According to AM05, LiAlSe2 (I-42d) has a cell volume of 376.2 Å³, a number of formula units Z of 4 and a volume per atom of 23.51 Å³.

According to EAM (force field), Ti3Cu (Immm) has a cell volume (8 atoms) of 130.7 Å³ and a volume per atom of 16.34 Å³.

According to r2SCAN+U, Ca5MgMn2As2F10 (R-3m) has a cell volume (hexagonal axes) of 932.4 Å³, a number of atoms in the cell of 60 and a volume per atom of 15.54 Å³.

At the PBEsol level, HfWMoC3 (P3m1) shows a cell volume (Z = 1) of 64.63 Å³ and a volume per atom of 10.77 Å³.

At the LDA level, CuSF (C2/m) shows a cell volume of 157.1 Å³ and a number of formula units Z of 4.

At the r2SCAN level, HfTaCo4 (P4/mmm) shows a cell volume of 83.04 Å³ and a number of formula units Z of 1.

According to PBEsol, CaTiCu2Ge (I-4m2) has a cell volume (10 atoms) of 171.4 Å³ and a volume per atom of 17.14 Å³.

At the rev-vdW-DF2 level, SnGeIn2O5 (P3m1) shows a cell volume (Z = 1) of 128.1 Å³.